{"formula": "rhombohedral Na4OsH6", "sg": "R-3c, rhombohedral", "xc": "r2SCAN", "phonon entropy S_ph(50 K) [J/(mol K)]": 22, "phonon entropy S_ph(100 K) [J/(mol K)]": 66, "phonon entropy S_ph(200 K) [J/(mol K)]": 141, "phonon entropy S_ph(298 K) [J/(mol K)]": 198, "phonon entropy S_ph(600 K) [J/(mol K)]": 331, "phonon entropy S_ph(1000 K) [J/(mol K)]": 451}